r²SCAN run on orthorhombic Pb₂OsO₅ (#71) finished: magnitude of the Os spin magnetic moment with spin-orbit coupling = 0.51 μ_B
r²SCAN run on tetragonal manganese distannide (MnSn₂) (#140) finished: magnitude of the Mn spin magnetic moment with spin-orbit coupling = 3.59 μ_B
r²SCAN run on Ti2MnNiPt2Ga2 (P-4m2) finished: magnitude of the Mn spin magnetic moment with spin-orbit coupling = 3.41 μ_B, magnitude of the Ni spin magnetic moment with spin-orbit coupling = 0.42 μ_B, total spin magnetic moment with spin-orbit coupling = 0.58 μB per formula unit
r²SCAN run on tetragonal VWPd₄ (#123) finished: magnitude of the V spin magnetic moment with spin-orbit coupling = 1.62 μ_B
r²SCAN run on monoclinic Na₄CuPt₃O₈ (#12) finished: magnitude of the Cu spin magnetic moment with spin-orbit coupling = 0.61 μ_B
r²SCAN run on orthorhombic Ni₅Rh₆Ir (#65) finished: magnitude of the Ni spin magnetic moment with spin-orbit coupling = 0.88 μ_B, magnitude of the Rh spin magnetic moment with spin-orbit coupling = 0.56 μ_B, magnitude of the Ir spin magnetic moment with spin-orbit coupling = 0.31 μ_B, total spin magnetic moment with spin-orbit coupling = 7.63 μB per formula unit
r²SCAN run on monoclinic LiY₂IrO₆ (#14) finished: magnitude of the Ir spin magnetic moment with spin-orbit coupling = 0.71 μ_B
r²SCAN run on cubic Yb₆Mn₂₃ (#225) finished: magnitude of the Yb spin magnetic moment with spin-orbit coupling = 0.15 μ_B, total spin magnetic moment with spin-orbit coupling = 29.66 μB per formula unit
r²SCAN run on tetragonal FePd₉Te₂ (#123) finished: magnitude of the Fe spin magnetic moment with spin-orbit coupling = 3.58 μ_B
r²SCAN+rVV10 run on monoclinic Ba₅PdI₄ (#12) finished: magnitude of the Ba spin magnetic moment with spin-orbit coupling = 0.12 μ_B
r²SCAN+rVV10 run on orthorhombic RbZnPuTe₃ (#63) finished: magnitude of the Pu spin magnetic moment with spin-orbit coupling = 4.80 μ_B, total spin magnetic moment with spin-orbit coupling = 4.87 μB per formula unit
r²SCAN run on La2Rh3IrAs4 (P-4m2) finished: magnitude of the Ir spin magnetic moment with spin-orbit coupling = 0.14 μ_B, total spin magnetic moment with spin-orbit coupling = 0.37 μB per formula unit
r²SCAN+U run on triclinic FrMn(HSO₄)(SO₄)·2H₂O (#1) finished: magnitude of the Mn spin magnetic moment with spin-orbit coupling = 4.28 μ_B, total spin magnetic moment with spin-orbit coupling = 5.00 μB per formula unit
r²SCAN run on orthorhombic MoMn₂Ir (#44) finished: magnitude of the Mo spin magnetic moment with spin-orbit coupling = 0.86 μ_B, magnitude of the Mn spin magnetic moment with spin-orbit coupling = 3.40 μ_B, magnitude of the Ir spin magnetic moment with spin-orbit coupling = 0.14 μ_B
r²SCAN run on hexagonal Am₂Ge (#189) finished: magnitude of the Ge spin magnetic moment with spin-orbit coupling = 0.24 μ_B, total spin magnetic moment with spin-orbit coupling = 13.71 μB per formula unit
r²SCAN+U run on CsPu(PO4)2 (P-3) finished: magnitude of the Pu spin magnetic moment with spin-orbit coupling = 2.65 μ_B, total spin magnetic moment with spin-orbit coupling = 2.85 μB per formula unit
r²SCAN run on orthorhombic Sr₂MnHfS₅ (#36) finished: magnitude of the Mn spin magnetic moment with spin-orbit coupling = 4.03 μ_B
r²SCAN run on monoclinic Ac₂ZnRhO₆ (#14) finished: magnitude of the Rh spin magnetic moment with spin-orbit coupling = 0.51 μ_B
r²SCAN run on triclinic RbFeNpN₃ (#2) finished: magnitude of the Fe spin magnetic moment with spin-orbit coupling = 2.75 μ_B, magnitude of the Np spin magnetic moment with spin-orbit coupling = 1.47 μ_B
r²SCAN run on orthorhombic FeRh₄Pt₅ (#47) finished: magnitude of the Fe spin magnetic moment with spin-orbit coupling = 3.38 μ_B, total spin magnetic moment with spin-orbit coupling = 4.77 μB per formula unit
r²SCAN+rVV10 run on monoclinic CrAsTe₄ (#10) finished: magnitude of the Cr spin magnetic moment with spin-orbit coupling = 2.98 μ_B, magnitude of the Te spin magnetic moment with spin-orbit coupling = 0.13 μ_B
r²SCAN+U+rVV10 run on monoclinic CsSrVI₆ (#5) finished: magnitude of the V spin magnetic moment with spin-orbit coupling = 2.02 μ_B, total spin magnetic moment with spin-orbit coupling = 2.01 μB per formula unit
r²SCAN+rVV10 run on NaNpH2Cl8 (P-1) finished: magnitude of the Np spin magnetic moment with spin-orbit coupling = 1.97 μ_B, total spin magnetic moment with spin-orbit coupling = 1.88 μB per formula unit
r²SCAN run on monoclinic SrCu₂(TeO₃)₂Cl₂ (#4) finished: magnitude of the Cu spin magnetic moment with spin-orbit coupling = 0.64 μ_B
r²SCAN+U run on cubic Tl₂MgMnF₆ (#225) finished: magnitude of the Mn spin magnetic moment with spin-orbit coupling = 4.30 μ_B
r²SCAN run on hexagonal TiPtZn (#194) finished: magnitude of the Ti spin magnetic moment with spin-orbit coupling = 0.39 μ_B
r²SCAN run on monoclinic LaTh₂PuS₄ (#10) finished: magnitude of the Pu spin magnetic moment with spin-orbit coupling = 4.80 μ_B
r²SCAN+rVV10 run on rhombohedral Cu₂TcI₆ (#148) finished: magnitude of the Tc spin magnetic moment with spin-orbit coupling = 2.17 μ_B
r²SCAN run on tetragonal Mn₂NiIr (#119) finished: magnitude of the Mn spin magnetic moment with spin-orbit coupling = 3.56 μ_B, magnitude of the Ni spin magnetic moment with spin-orbit coupling = 0.29 μ_B, magnitude of the Ir spin magnetic moment with spin-orbit coupling = 0.15 μ_B
r²SCAN+rVV10 run on monoclinic KCuPuSe₂S (#11) finished: magnitude of the Pu spin magnetic moment with spin-orbit coupling = 4.09 μ_B
r²SCAN run on monoclinic Rb₂K₂IrO₄ (#12) finished: magnitude of the Ir spin magnetic moment with spin-orbit coupling = 1.12 μ_B, magnitude of the O spin magnetic moment with spin-orbit coupling = 0.27 μ_B
r²SCAN run on orthorhombic LiMnNp₂O₈ (#65) finished: magnitude of the Mn spin magnetic moment with spin-orbit coupling = 3.17 μ_B, magnitude of the Np spin magnetic moment with spin-orbit coupling = 0.92 μ_B